We ran r2SCAN on Br on O's site in amorphous SnO2 (mean over sites) (remark: the same calculation in HSE06 failed its lab check; a learned potential made the glass; only 1 of 6 sites gave a value) and found that its transition level ε(+1/0) measured from the VBM is 1.84 eV and its transition level ε(0/-1) measured from the VBM is 1.87 eV.

We ran HSE06 on a vanadium substitutional on titanium in TiGe2O6 (C2/c, #15) and found that its transition level ε(+1/0) measured from the VBM is 2.18 eV, its transition level ε(+1/0) measured down from the CBM is 2.94 eV, its transition level ε(0/-1) measured from the VBM is 3.26 eV and its transition level ε(0/-1) measured down from the CBM is 1.87 eV.

We ran PBE0 on Ge on Si's site next to Si on N's site in beta-Si3N4 (P63/m) (remark: some electrons of Ge_Si–Si_N(-3) may be the host's own; Ge_Si–Si_N can rearrange into a lower defect) and found that its transition level ε(-1/-3) measured from the VBM is 5.83 eV.

We ran DD-RSH-CAM on interstitial Nb in tetragonal YNbO4 (I41/a) and found that its transition level ε(+1/0) measured from the VBM is 5.06 eV, its transition level ε(+1/0) measured down from the CBM is 1.57 eV, its transition level ε(0/-1) measured from the VBM is 5.30 eV and its transition level ε(0/-1) measured down from the CBM is 1.33 eV.

We ran r2SCAN with HSE06 band edges on the Te(As) defect in Ga2Ca5As6 (Pbam, #55) (4h position, fractional coordinates 0.16, 0.1, 0.5) and found that its transition level ε(+1/0) measured from the VBM is 0.53 eV, its transition level ε(+1/0) measured down from the CBM is 0.18 eV, its transition level ε(0/-1) measured from the VBM is 0.56 eV and its transition level ε(0/-1) measured down from the CBM is 0.14 eV.

We ran HSE06 on the V(Ag) defect in chalcopyrite GaAgTe2 and found that its transition level ε(0/-1) measured from the VBM is 0.03 eV and its transition level ε(0/-1) measured down from the CBM is 1.24 eV.

When the V(Zn) defect in InZnGeAs3 (Cm, #8) is calculated with r2SCAN+rVV10 with HSE06 band edges (remark: further charges may be stable), the transition level ε(-1/-2) measured from the VBM is 0.09 eV and the transition level ε(-1/-2) measured down from the CBM is 0.21 eV.

When the In(Cd) defect in ordered Hg0.125Cd0.875Te (F-43m, #216) (at (x, y, z) = (0.0, 0.25, 0.25), Wyckoff 24g) is calculated with DD-RSH-CAM, the transition level ε(+1/0) measured from the VBM is 1.64 eV and the transition level ε(+1/0) measured down from the CBM is 0.00 eV.

We ran PBE0 on the S(O)–Zr(Si) pair in quartz (SiO2) (P3_221, #154) and found that its transition level ε(+1/0) measured from the VBM is 2.62 eV and its transition level ε(0/-1) measured from the VBM is 7.45 eV.

When Sr vacancy in Sr3AlP3 (Cmce) (site 8f at 0 0.17 0.15) is calculated with r2SCAN+rVV10 with HSE06 band edges, the transition level ε(-1/-2) measured from the VBM is 0.69 eV and the transition level ε(-1/-2) measured down from the CBM is 1.10 eV.

We ran r2SCAN+rVV10 with HSE06 band edges on the Ba(Cs) defect in vacancy-ordered double perovskite Cs2TeI6 (remark: further charges may be stable) and found that its transition level ε(+1/0) measured from the VBM is 1.44 eV and its transition level ε(+1/0) measured down from the CBM is 0.33 eV.

When the Br(S) defect in In6S7 (P2_1/m, #11) (site multiplicity 2, Wyckoff letter e, coordinates 0.56 0.25 0.59) is calculated with HSE06, the transition level ε(+1/0) measured from the VBM is 0.81 eV and the transition level ε(+1/0) measured down from the CBM is 0.00 eV.

When the Ta(i) defect in orthorhombic Ta2ZnO6 is calculated with r2SCAN with HSE06 band edges (remark: further charges may be stable), the transition level ε(+5/+3) measured from the VBM is 3.58 eV, the transition level ε(+5/+3) measured down from the CBM is 1.07 eV, the transition level ε(+3/+2) measured from the VBM is 3.99 eV, the transition level ε(+3/+2) measured down from the CBM is 0.66 eV, the transition level ε(+2/+1) measured from the VBM is 4.04 eV and the transition level ε(+2/+1) measured down from the CBM is 0.62 eV.

We ran r2SCAN with HSE06 band edges on Cl on O's site in Hf3TiO8 (I-42m) (site 8i at 0.22 0.22 0.41) (remark: further charges may be stable) and found that its transition level ε(+1/0) measured from the VBM is 4.29 eV and its transition level ε(+1/0) measured down from the CBM is 0.87 eV.

We ran PBE0 on C on B's site next to C on N's site in h-BN (P63/mmc) and found that its transition level ε(+1/0) measured from the VBM is 0.94 eV and its transition level ε(0/-1) measured from the VBM is 5.73 eV.

We ran DD-RSH-CAM on the V(Al) defect in Al4C2SeS (I-4, #82) and found that its transition level ε(+3/+2) measured from the VBM is 0.47 eV, its transition level ε(+3/+2) measured down from the CBM is 2.15 eV, its transition level ε(+2/+1) measured from the VBM is 0.99 eV, its transition level ε(+2/+1) measured down from the CBM is 1.63 eV, its transition level ε(+1/-1) measured from the VBM is 1.36 eV and its transition level ε(+1/-1) measured down from the CBM is 1.26 eV.

We ran r2SCAN+rVV10 with HSE06 band edges on the Br(Te) defect in CaTe2 (Pa-3, #205) and found that its transition level ε(+1/0) measured from the VBM is 0.79 eV, its transition level ε(+1/0) measured down from the CBM is 1.80 eV, its transition level ε(0/-1) measured from the VBM is 1.23 eV and its transition level ε(0/-1) measured down from the CBM is 1.36 eV.

When the Ga(i) defect in α-GaF3 is calculated with HSE06, the transition level ε(+3/+1) measured from the VBM is 5.47 eV and the transition level ε(+3/+1) measured down from the CBM is 2.27 eV.

When the V(O) defect in Bi2Sr4O (I4/mmm, #139) is calculated with HSE06 (remark: further charges may be stable; By its imaginary polar vibration the perfect crystal would distort at 0 K, and these numbers are for the undistorted form), the transition level ε(+1/0) measured from the VBM is 1.10 eV and the transition level ε(+1/0) measured down from the CBM is 0.32 eV.

When the N(Te) defect in ZnTmCsTe3 (Cmcm, #63) (8f site, fractional coordinates 0, 0.38, 0.55) is calculated with HSE06 (remark: 4f levels left out), the transition level ε(+1/-1) measured from the VBM is 0.26 eV and the transition level ε(+1/-1) measured down from the CBM is 1.83 eV.

When the Al(Mg) defect in ZnMgSeS (R3m, #160) is calculated with r2SCAN with HSE06 band edges, the transition level ε(+1/0) measured from the VBM is 2.98 eV and the transition level ε(+1/0) measured down from the CBM is 0.04 eV.

When the N(i) defect in AlN (P4_2/mnm, #136) is calculated with HSE06, the transition level ε(+2/+1) measured from the VBM is 0.30 eV, the transition level ε(+2/+1) measured down from the CBM is 4.91 eV, the transition level ε(+1/0) measured from the VBM is 1.55 eV, the transition level ε(+1/0) measured down from the CBM is 3.66 eV, the transition level ε(0/-1) measured from the VBM is 2.23 eV and the transition level ε(0/-1) measured down from the CBM is 2.97 eV.

When the N(O) defect in α-quartz GeO2 is calculated with HSE06, the transition level ε(+1/0) measured from the VBM is 1.42 eV, the transition level ε(+1/0) measured down from the CBM is 4.05 eV, the transition level ε(0/-1) measured from the VBM is 3.51 eV and the transition level ε(0/-1) measured down from the CBM is 1.96 eV.

We ran HSE06 on the As(i) defect in MgBa2As2 (Cmc2_1, #36) and found that its transition level ε(+1/0) measured from the VBM is 0.74 eV, its transition level ε(+1/0) measured down from the CBM is 0.72 eV, its transition level ε(0/-1) measured from the VBM is 0.77 eV and its transition level ε(0/-1) measured down from the CBM is 0.69 eV.

When the V(Se) defect in AsSe2 (C2, #5) (4c lattice site at (0.03, 0.28, 0.93) in reduced coordinates) is calculated with HSE06 (remark: further charges may be stable; From another starting structure this defect rearranged the whole cell, so a lower form exists, its energies are upper limits, and its levels may be wrong), the transition level ε(+2/0) measured from the VBM is 0.23 eV, the transition level ε(+2/0) measured down from the CBM is 1.54 eV, the transition level ε(0/-2) measured from the VBM is 1.44 eV and the transition level ε(0/-2) measured down from the CBM is 0.33 eV.

We ran r2SCAN+rVV10 with HSE06 band edges on interstitial As in Sr3Al2As4 (C2/c) and found that its transition level ε(+1/0) measured from the VBM is 0.29 eV and its transition level ε(+1/0) measured down from the CBM is 1.49 eV.

When P on Si's site in Ag10Si4O13 (P-1) (site 2i at 0.07 0.97 0.25) is calculated with r2SCAN with HSE06 band edges, the transition level ε(+1/0) measured from the VBM is 1.58 eV and the transition level ε(+1/0) measured down from the CBM is 0.05 eV.

We ran r2SCAN with HSE06 band edges on the F(S) defect in GaMg2AgS4 (I-42m, #121) and found that its transition level ε(+1/-1) measured from the VBM is 2.10 eV and its transition level ε(+1/-1) measured down from the CBM is 1.17 eV.

When W vacancy in Li4WO5 (P-1) is calculated with r2SCAN with HSE06 band edges, the transition level ε(-1/-2) measured from the VBM is 2.94 eV, the transition level ε(-1/-2) measured down from the CBM is 2.12 eV, the transition level ε(-2/-4) measured from the VBM is 3.52 eV, the transition level ε(-2/-4) measured down from the CBM is 1.54 eV, the transition level ε(-5/-6) measured from the VBM is 4.33 eV and the transition level ε(-5/-6) measured down from the CBM is 0.73 eV.

We ran HSE06 on Sn on Bi's site in YBiSe3 (P21/m) and found that its transition level ε(+1/0) measured from the VBM is 0.83 eV, its transition level ε(+1/0) measured down from the CBM is 1.09 eV, its transition level ε(0/-1) measured from the VBM is 0.85 eV and its transition level ε(0/-1) measured down from the CBM is 1.07 eV.

We ran r2SCAN with HSE06 band edges on the O(F) defect in ZrSrF6 (Cmme, #67) (Wyckoff site 8m, x = 0, y = 0.08, z = 0.15) and found that its transition level ε(+3/+2) measured from the VBM is 1.00 eV, its transition level ε(+3/+2) measured down from the CBM is 7.72 eV, its transition level ε(+2/+1) measured from the VBM is 1.54 eV, its transition level ε(+2/+1) measured down from the CBM is 7.18 eV, its transition level ε(+1/0) measured from the VBM is 1.96 eV and its transition level ε(+1/0) measured down from the CBM is 6.76 eV.

We ran r2SCAN+rVV10 with HSE06 band edges on the F(S) defect in anorpiment (As2S3) (P-1, #2) (2i site at (0.31, 0.78, 0.62)) and found that its transition level ε(+1/0) measured from the VBM is 0.93 eV, its transition level ε(+1/0) measured down from the CBM is 1.70 eV, its transition level ε(0/-1) measured from the VBM is 1.22 eV and its transition level ε(0/-1) measured down from the CBM is 1.41 eV.